First-principles data

We ran DFT (PBEsol) on AgAuIn₂Bi₂ (space group F222) and found that its cell volume V (24 atoms) is 577.8 Å³.
We ran r2SCAN+U on CrIrWO₆ (space group P4₂nm) and found that its cell volume V is 192.1 Å³ and its number of atoms in the cell is 18.
When Ta₂AuAl (space group I4/mmm) is calculated with SOGGA, the cell volume V (Z = 2) is 131.2 Å³.
When Sr₂ZrRuO₆ (space group Pmm2) is calculated with DFT (PBE), the cell volume V (Z = 1) is 135.6 Å³.
When HoPdSb (space group F-43m) is calculated with r2SCAN meta-GGA, the cell volume V is 279.2 Å³ and the number of formula units Z is 4.
We ran AM05 on BaSiClF₅ (space group I4mm) and found that its cell volume V (16 atoms) is 343.8 Å³.
When EuZn₂P₂ (space group P-3m1) is calculated with revPBE, the cell volume V (5 atoms) is 102.0 Å³.
We ran r2SCAN+rVV10 on LiIn₂AsTe₂ (space group I-4m2) and found that its cell volume V (12 atoms) is 370.7 Å³ and its volume per atom is 30.89 Å³.
We ran r2SCAN meta-GGA on CeRu4P12 (space group Im-3) and found that its cell volume V (34 atoms) is 524.6 Å³ and its volume per atom is 15.43 Å³.
When InAlBAs3 (space group Cm) is calculated with DFT (PBEsol), the cell volume V (12 atoms) is 250.7 Å³.
When Li2Mg3 (space group R-3m) is calculated with r2SCAN meta-GGA, the cell volume V (hexagonal axes, Z = 3) is 319.1 Å³.
When Y₄SeO₂ (space group R-3m) is calculated with DFT (PBEsol), the cell volume V (hexagonal axes, 21 atoms) is 397.1 Å³ and the volume per atom is 18.91 Å³.
When PaMn₂GaSn (space group I4mm) is calculated with r2SCAN meta-GGA, the cell volume V (Z = 2) is 201.1 Å³ and the volume per atom is 20.11 Å³.
We ran PET-OMAD-S (machine-learned potential) on CuAgCdGeTe4 (space group I-4) and found that its cell volume V is 475.0 Å³ and its number of atoms in the cell is 16.
We ran r2SCAN meta-GGA on Sr2PdIn2Sn4 (space group I4/mmm) and found that its cell volume V is 490.9 Å³ and its number of formula units Z is 2.
We ran MACE-MPA-0 (machine-learned potential) on chalcopyrite CuGaSe2 (space group I-42d) and found that its cell volume V (Z = 4) is 363.2 Å³.
We ran DFT (PBEsol) on HfTiFe₃P₂ (space group R3m) and found that its cell volume V (hexagonal axes, Z = 3) is 260.7 Å³.
When LiAgMoO₄ (space group I-4) is calculated with mBEEF, the cell volume V (Z = 2) is 224.4 Å³.
When YAuAg (space group I4mm) is calculated with DFT (PBEsol), the cell volume V (6 atoms) is 121.8 Å³.
When MgZn₄S₃Te₂ (space group R3m) is calculated with DFT-LDA, the cell volume V (hexagonal axes) is 683.2 Å³ and the number of formula units Z is 3.
We ran PET-OMAD-S (machine-learned potential) on rock-salt HfC (space group Fm-3m) and found that its cell volume V (8 atoms) is 97.97 Å³.
When WTiTe₄ (space group Cmm2) is calculated with r2SCAN+rVV10, the cell volume V (Z = 2) is 323.6 Å³ and the volume per atom is 26.97 Å³.
When CuNiF₈ (space group C2/c) is calculated with r2SCAN meta-GGA, the cell volume V (Z = 4) is 446.0 Å³ and the volume per atom is 11.15 Å³.
We ran SOGGA on ZrSc₇As₄ (space group I-42m) and found that its cell volume V (24 atoms) is 461.6 Å³ and its volume per atom is 19.23 Å³.